| Compound | Symmetry | Method | Result | observed |
|---|---|---|---|---|
| SrCaMgAsBi | Cmc21 | r2SCAN meta-GGA | lowest zone-centre optic mode frequency (negative when imaginary) 45.41 cm^-1; mean coefficient of linear thermal expansion at T = 300 K 13.29 ppm/°C; mean Gruneisen parameter ⟨γ⟩ (300 K) 1.155; CP(T = 300 K) 120.95 J/(mol K); standard entropy at 298.15 K 193.90 J/(mol K) | - |
| Al3As2Sb | P3m1 | r2SCAN meta-GGA | lowest zone-centre optic mode frequency (negative when imaginary) 57.30 cm^-1; mean coefficient of linear thermal expansion at T = 300 K 4.373 ppm/°C; CTE perpendicular to c at 300 K 4.595 ppm/°C; CTE ∥ c at 300 K 3.930 ppm/°C; mean Gruneisen parameter ⟨γ⟩ (300 K) 0.603; CP(T = 300 K) 133.86 J/(mol K) | - |
| Cu3Nb | I4/mmm | r2SCAN meta-GGA | lowest zone-centre optic mode frequency (negative when imaginary) 170.1 cm^-1; mean coefficient of linear thermal expansion at T = 300 K 11.14 ppm/°C; mean Gruneisen parameter ⟨γ⟩ (300 K) 1.959; CP(T = 300 K) 97.04 J/(mol K); standard entropy at 298.15 K 135.60 J/(mol K) | - |
| SnPtAgLi | F-43m | DFT (PBEsol) | lowest zone-centre optic mode frequency (negative when imaginary) 126.7 cm^-1; mean coefficient of linear thermal expansion at T = 300 K 15.09 ppm/°C; mean Gruneisen parameter ⟨γ⟩ (300 K) 2.183; CP(T = 300 K) 97.00 J/(mol K); standard entropy at 298.15 K 160.36 J/(mol K) | - |
| indium arsenate (InAsO4) | I41/a | PET-OMAD-S (machine-learned potential) | lowest zone-centre optic mode frequency (negative when imaginary) 116.9 cm^-1; mean coefficient of linear thermal expansion at T = 300 K 8.925 ppm/°C; mean Gruneisen parameter ⟨γ⟩ (300 K) 1.371; CP(T = 300 K) 112.56 J/(mol K); standard entropy at 298.15 K 112.26 J/(mol K) | InAsO4 (phase not stated): heat capacity = 119.32 J/(mol K) (298 K) |
| Al5P2As2Sb | Imm2 | r2SCAN meta-GGA | lowest zone-centre optic mode frequency (negative when imaginary) 65.79 cm^-1; mean coefficient of linear thermal expansion at T = 300 K 3.542 ppm/°C; mean Gruneisen parameter ⟨γ⟩ (300 K) 0.524; CP(T = 300 K) 216.1 J/(mol K); standard entropy at 298.15 K 259.1 J/(mol K) | - |
| Ga3PAs2 | Imm2 | PET-OMAD-S (machine-learned potential) | lowest zone-centre optic mode frequency (negative when imaginary) 71.31 cm^-1; mean coefficient of linear thermal expansion at T = 300 K 5.354 ppm/°C; mean Gruneisen parameter ⟨γ⟩ (300 K) 0.635; CP(T = 300 K) 137.76 J/(mol K); standard entropy at 298.15 K 189.90 J/(mol K) | - |
| SnCu2Y | Fm-3m | PET-OMAD-S (machine-learned potential) | lowest zone-centre optic mode frequency (negative when imaginary) 118.4 cm^-1; mean coefficient of linear thermal expansion at T = 300 K 17.20 ppm/°C; mean Gruneisen parameter ⟨γ⟩ (300 K) 2.082; CP(T = 300 K) 99.68 J/(mol K); standard entropy at 298.15 K 162.20 J/(mol K) | - |
| Al2AgTi | P4/mmm | r2SCAN meta-GGA | lowest zone-centre optic mode frequency (negative when imaginary) 97.47 cm^-1; mean coefficient of linear thermal expansion at T = 300 K 12.06 ppm/°C; mean Gruneisen parameter ⟨γ⟩ (300 K) 1.770; CP(T = 300 K) 94.12 J/(mol K); standard entropy at 298.15 K 115.96 J/(mol K) | - |
| MoSi2-type PdZr2 | I4/mmm | r2SCAN meta-GGA | lowest zone-centre optic mode frequency (negative when imaginary) 117.2 cm^-1; mean coefficient of linear thermal expansion at T = 300 K 10.19 ppm/°C; mean Gruneisen parameter ⟨γ⟩ (300 K) 1.953; CP(T = 300 K) 74.70 J/(mol K); standard entropy at 298.15 K 118.44 J/(mol K) | - |
| ordered Ge0.125Si0.875 | R3 | r2SCAN meta-GGA | lowest zone-centre optic mode frequency (negative when imaginary) 141.1 cm^-1; mean coefficient of linear thermal expansion at T = 300 K 2.706 ppm/°C; mean Gruneisen parameter ⟨γ⟩ (300 K) 0.391; CP(T = 300 K) 20.76 J/(mol K); standard entropy at 298.15 K 21.64 J/(mol K) | - |
| InRhTiMg | F-43m | r2SCAN meta-GGA | lowest zone-centre optic mode frequency (negative when imaginary) 154.4 cm^-1; mean coefficient of linear thermal expansion at T = 300 K 11.94 ppm/°C; mean Gruneisen parameter ⟨γ⟩ (300 K) 2.026; CP(T = 300 K) 94.20 J/(mol K); standard entropy at 298.15 K 125.64 J/(mol K) | - |